r²SCAN gives LuTaSe₄ [P2/c] a unit cell volume of 293.7 Å³ and a number of formula units Z of 2.

PBE+D3 predicts that InAl2GaAsPSb2 [Cm] has a unit cell volume (16 atoms) of 431.7 Å³.

r2SCAN+rVV10 predicts that MgCrAs [P4/nmm] has a unit cell volume (Z = 2) of 104.6 Å³.

optB86b-vdW gives MnFe [Pm3̄m] a unit cell volume of 21.68 Å³ and a number of atoms in the cell of 2.

HISS gives ordered Ga₀.₂₅Al₀.₇₅P₀.₇₅Sb₀.₂₅ [Cm] a unit cell volume (16 atoms) of 355.4 Å³.

GGA-PBEsol predicts that Ni4GeSi3 [R3] has a unit cell volume (hexagonal axes) of 276.6 Å³, a number of formula units Z of 3 and a volume per atom of 11.53 Å³.

HSE12 predicts that Co4PtCu [Pmm2] (remark: doubtful: the cell isn't fully relaxed) has a unit cell volume of 77.33 Å³ and a number of atoms in the cell of 6.

r²SCAN predicts that In₂P₃N₇ [P4̄2₁m] has a unit cell volume of 260.4 Å³ and a number of atoms in the cell of 24.

PET-OMat-S (machine-learned potential) predicts that BaZn₂Si [Cmcm] has a unit cell volume (Z = 4) of 377.0 Å³.

r²SCAN predicts that PbCuP₂O₇ [P2₁/c] has a unit cell volume of 559.7 Å³ and a number of atoms in the cell of 44.

r2SCAN+D3(BJ)-ATM gives ordered NbBr₃.₅Cl₀.₅ [Cm] a unit cell volume of 577.8 Å³, a number of atoms in the cell of 20 and a volume per atom of 28.89 Å³.

r2SCAN+rVV10 predicts that BiAlSb2 [P-4m2] has a unit cell volume (Z = 1) of 142.4 Å³.

PBEsol+U gives GeSi₃O₈ [P2/m] a unit cell volume of 99.46 Å³ and a number of formula units Z of 1.

r²SCAN gives ScSbO₄ [I4₁/a] a unit cell volume (Z = 4) of 267.9 Å³.

AM05 predicts that indium(II) telluride [Pnnm] (remark: doubtful: it relaxed to a cell whose proportions differ from the given one's by over 8%) has a unit cell volume (8 atoms) of 243.3 Å³.

r²SCAN gives magnesium gallium oxide [Cm] a unit cell volume of 852.6 Å³, a number of atoms in the cell of 84 and a volume per atom of 10.15 Å³.

optB88-vdW gives strontium titanium trioxide [R3c] a unit cell volume (hexagonal axes) of 363.8 Å³ and a number of formula units Z of 6.

r²SCAN predicts that MoAl [P4/nmm] has a unit cell volume (Z = 2) of 60.97 Å³.

GGA-PBEsol predicts that CSi3 [P-4m2] has a unit cell volume of 58.20 Å³ and a number of atoms in the cell of 4.

rigid-ion Morse (force field) gives lithium metastannate [Cmmm] a unit cell volume (Z = 2) of 125.4 Å³.

vdW-DF-cx predicts that Ca2PdZn2 [Immm] has a unit cell volume (Z = 2) of 211.2 Å³ and a volume per atom of 21.12 Å³.

GGA-PBE gives MnPdCo₂ [P4mm] a unit cell volume (Z = 2) of 101.9 Å³.

r²SCAN gives In₃Ga₃P₄Sb₂ [P3m1] a unit cell volume of 310.1 Å³, a number of formula units Z of 1 and a volume per atom of 25.84 Å³.

AM05 gives Ag4Cl3Br [Pm-3m] a unit cell volume of 170.5 Å³, a number of atoms in the cell of 8 and a volume per atom of 21.31 Å³.